DFT results

formula; space group; functional; result
C18H36F6N4NiO6S4; P-1; r2SCAN+rVV10; "nearest neighbours (N–H) 1.03 Å; nearest neighbours (H–C) 1.09 Å; nearest neighbours (C–F) 1.34 Å; nearest neighbours (O–S) 1.45 Å; nearest neighbours (N–C) 1.48 Å; nearest neighbours (C–S) 1.81 Å"
TlAg2CrF8; No. 10; r2SCAN+U; "nearest neighbours (Cr–F) 1.88 Å; nearest neighbours (Tl–F) 2.09 Å; nearest neighbours (Ag–F) 2.37 Å"
Hf3Ni8Ga; No. 160; r2SCAN; "nearest neighbours (Ni–Ni) 2.38 Å; nearest neighbours (Ni–Ga) 2.67 Å; nearest neighbours (Hf–Ni) 2.71 Å"
SrCa3Ga4; No. 123; r2SCAN; "nearest neighbours (Ca–Ga) 3.12 Å; nearest neighbours (Sr–Ga) 3.31 Å"
WNiPt6; No. 139; r2SCAN; "nearest neighbours (Ni–Pt) 2.65 Å; nearest neighbours (W–Pt) 2.65 Å; nearest neighbours (Pt–Pt) 2.75 Å"
BaMgCu; No. 189; r2SCAN; "nearest neighbours (Mg–Cu) 2.83 Å; nearest neighbours (Ba–Cu) 3.30 Å"
Mn2PtAuSb2; No. 160; r2SCAN; "nearest neighbours (Mn–Pt) 2.66 Å; nearest neighbours (Pt–Sb) 2.69 Å; nearest neighbours (Mn–Au) 2.75 Å"
V4Ru5Si; P4/mmm; r2SCAN; "nearest neighbours (Ru–Si) 2.53 Å; nearest neighbours (V–Ru) 2.57 Å"